Calculated properties

* Sr3DyO4 (space group C2/m): r²SCAN+rVV10 smallest principal plasma frequency ħω_p 3.73 eV, middle principal plasma frequency normalised by the highest 0.93, flat-surface solar absorptance 41 %, visible light transmittance of a film 10 nm thick 97 %, plasmonic quality factor −ε1/ε2 at 633 nm 2.55, power reflection coefficient at 633 nm 69 %
* MgTi2Ta2N6 (space group C2): DFT-r2SCAN smallest principal plasma frequency ħω_p 3.58 eV, middle principal plasma frequency normalised by the highest 0.90, flat-surface solar absorptance 58 %, visible light transmittance of a film 200 nm thick 2 %, plasmonic quality factor −ε1/ε2 at 555 nm 0.00, power reflection coefficient at 555 nm 26 %
* Sc3ON2 (space group Immm): DFT-r2SCAN smallest principal plasma frequency ħω_p 5.12 eV, middle principal plasma frequency normalised by the highest 0.95, flat-surface solar absorptance 39 %, visible light transmittance of a film 10 nm thick 94 %, plasmonic quality factor −ε1/ε2 at 633 nm 1.91, power reflection coefficient at 633 nm 63 %
* SrCuAsF (space group P4/nmm): r²SCAN+rVV10 smallest principal plasma frequency ħω_p 0.39 eV, middle principal plasma frequency normalised by the highest 1, flat-surface solar absorptance 60 %, visible light transmittance of a film 10 nm thick 79 %, plasmonic quality factor −ε1/ε2 at 1064 nm 3.47, power reflection coefficient at 1064 nm 68 %